Simulation summary

CrSi2 (chromium disilicide) (space group Fddd, No. 70) / PET-OMat-S (machine-learned potential) / lowest optical-branch frequency at the BZ center (negative for an imaginary mode) 185.4 cm⁻¹
ThIrAl (space group P-62m, No. 189) / r²SCAN / volume-specific absorption cross-section σ_abs/V of a small sphere in H₂O (400–700 nm) 13 μm²/μm³ / volume-specific absorption cross-section σ_abs/V of a small sphere in H₂O (700–1350 nm) 5.4 μm²/μm³
La2Rh4PtB4 (space group Fmmm, No. 69) / r²SCAN / number of electrons in occupied 5d states per La atom 2.0 / occupied La 5d band center relative to the Fermi level -3.27 eV / number of electrons in occupied 4f states per La atom 0.2 / occupied La 4f band center relative to the Fermi level -2.51 eV / number of electrons in occupied 4d states per Rh atom 8.1 / occupied Rh 4d band center relative to the Fermi level -3.78 eV
Hf0.56La0.27Si0.17OxNy glass (N/(N+O) = 0.34) / r2SCAN+rVV10 (remark: a learned potential made the glass) / harmonic heat capacity at 500 K 0.343 J/g·K / harmonic heat capacity at 600 K 0.356 J/g·K